Na2Tl3I3Br2 (space group I4/mmm) was studied in r2SCAN+rVV10, where its electron density of states mass equals 1.4 m_e, its effective density of conduction states at 300 K equals 4e+19 per cm³, its distance to the next conduction band equals 0.11 eV, its hole mass equals 0.58 m_e, its hole density of states mass equals 1.6 m_e and its effective density of valence states at 300 K equals 5.2e+19 per cm³.
Within DFT-r2SCAN, NiCu6Au (space group P4/mmm) is found to have a bulk modulus of 170 GPa.
Within DFT-HSE06, La on Zr's site next to Sc on Hf's site in HfZrO4 (space group Pc) (an ordered alloy) (remark: the host may rearrange around La_Zr–Sc_Hf(+2); the host may rearrange around La_Zr(+1); the host may rearrange around Sc_Hf(+1)) is found to have a binding energy (positive if they attract) (La_Zr(+1) + Sc_Hf(+1) → La_Zr–Sc_Hf(+2)) of 1.04 eV.
AgCdAlTe3 (space group Cm) was studied in r2SCAN+rVV10 and r2SCAN, where its largest longitudinal e equals 0.18 C/m², its largest longitudinal d equals 3.9 pC/N, its largest shear d equals 5.7 pC/N, its size of hydrostatic d equals 0.3 pC/N, its largest longitudinal g equals 43.7 mV m/N and its largest thickness coupling k2 equals 0.5 %.
Within DFT-HSE06, C6H24F6N2O2Sn (space group C2/m) is found to have a calculated band gap of 7.2 eV.
A Ga self-interstitial (Ga_i) in strontium gallate (space group P21) was studied in DD-RSH-CAM, where its transition level above valence band (+3/+1) equals 4.39 eV and its transition level below conduction band (+3/+1) equals 2.40 eV.
The (012) surface plane of TaS5 (space group P21/m) (top layer a half layer of S, then S, Ta, S, S, S, a half layer of S and S) was studied in r2SCAN+rVV10, where its outer atoms move out from slab middle (S) equals 0.27 Å.
Mg2AlVO6 (space group R3) was studied in r2SCAN with spin–orbit coupling, where its r2SCAN gap with the coupling equals 2.29 eV.